Computed values

optB86b-vdW gives SO3 (sulfuric anhydride) (P2_1/c) a cell volume V of 207.4 Å³ and a number of formula units Z of 4.
r2SCAN meta-GGA predicts that Na2Pd3Se4 (Fmmm) has a cell volume V (36 atoms) of 916.2 Å³.
DFT (PBEsol) predicts that Mg4SSeTe2 (P3m1) has a cell volume V of 228.6 Å³ and a number of formula units Z of 1.
DFT (PBEsol) predicts that Ag2Al3La (P6/mmm) has a cell volume V of 116.2 Å³, a number of atoms in the cell of 6 and a volume per atom of 19.37 Å³.
r2SCAN meta-GGA predicts that Li3CeBi2S6 (C2/m) has a cell volume V of 527.3 Å³, a number of atoms in the cell of 24 and a volume per atom of 21.97 Å³.
DFT (PBE) predicts that YPt2Si2 (P4/nmm) has a cell volume V (Z = 2) of 174.3 Å³ and a volume per atom of 17.43 Å³.
r2SCAN meta-GGA gives AgIn3La (I4mm) a cell volume V of 256.1 Å³ and a number of formula units Z of 2.
r2SCAN meta-GGA gives cubic Laves phase Ni2Zr a cell volume V of 330.7 Å³ and a number of formula units Z of 8.
r2SCAN+D3(BJ) predicts that Li2TlAs (Fm-3m) has a cell volume V (Z = 4) of 293.9 Å³.
r2SCAN meta-GGA gives Al3C8Ta12 (P6_3/mcm) a cell volume V of 606.7 Å³ and a number of atoms in the cell of 46.
SevenNet-l3i5 (machine-learned potential) gives F3Li2Na (I4/mmm) a cell volume V of 123.6 Å³ and a number of atoms in the cell of 12.
r2SCAN meta-GGA predicts that As6O25Si5 (P-1) has a cell volume V of 477.7 Å³ and a number of formula units Z of 1.
r2SCAN+rVV10 predicts that C6F36P2Sr (R-3) has a cell volume V (hexagonal axes) of 1775 Å³ and a number of atoms in the cell of 135.
r2SCAN meta-GGA predicts that PbSnSTe (Pmmn) has a cell volume V of 236.0 Å³ and a number of formula units Z of 2.
r2SCAN+rVV10 predicts that Rb2AgCrS4 (Fddd) has a cell volume V of 1742 Å³ and a number of formula units Z of 8.
MACE-MPA-0 (machine-learned potential) gives MoTa3 (P4/nmm) a cell volume V of 140.4 Å³, a number of formula units Z of 2 and a volume per atom of 17.55 Å³.
r2SCAN meta-GGA gives Ir3Ni8 (C2/m) a cell volume V (22 atoms) of 257.0 Å³.
r2SCAN meta-GGA gives BiCdGaTe (R3m) a cell volume V (hexagonal axes) of 402.9 Å³ and a number of formula units Z of 3.
rVV10 gives Mo2NbS8W (P-6m2) a cell volume V (Z = 1) of 226.8 Å³.
r2SCAN meta-GGA predicts that AgLi4S8U3 (R-3m) has a cell volume V (hexagonal axes) of 990.7 Å³ and a number of formula units Z of 3.
r2SCAN meta-GGA predicts that SrY2O4 (strontium yttrate) (P-6) has a cell volume V (21 atoms) of 309.1 Å³.
r2SCAN meta-GGA predicts that okayamalite (B2Ca2O7Si) has a cell volume V of 242.4 Å³, a number of atoms in the cell of 24 and a volume per atom of 10.10 Å³.
r2SCAN meta-GGA predicts that Ag2CuIn2 (P-3m1) has a cell volume V (5 atoms) of 98.45 Å³.
PBE+U predicts that ScZn3CrO6 (R3m) has a cell volume V (hexagonal axes, 33 atoms) of 398.0 Å³.